Computed values

crystal & symmetry & system & functional & remark & result \\
\hline
hexagonal CoLaP & P6$_{3}$/mmc & - & r2SCAN & - & abs. cross section per particle volume (small sphere in water, 400–700 nm) 22 μm²/μm³; abs. cross section per particle volume (small sphere in water, 700–1350 nm) 7.1 μm²/μm³ \\
monoclinic BaLi$_{2}$GeSe$_{3}$S & Cm & - & r2SCAN+rVV10 & - & formation enthalpy -1.37 eV per atom \\
orthorhombic V$_{2}$CaO$_{5}$ & Pmmn & $\mathrm{Ir_{V}}$ defect, site fraction 1/8 & mBEEF & doubtful: it includes the strain energy of another functional's geometry & energy of substitution 8.07 eV \\
tetragonal Bi$_{2}$YO$_{4}$I & P4/mmm & - & r2SCAN + SOC & - & energy separation of the spin-split valence bands 0.00 meV; spin-splitting coefficient α$_{VB}$ 0.00 eV Å; conduction band spin-splitting energy 0.00 meV; k-linear conduction-band spin-splitting coefficient 0.00 eV Å \\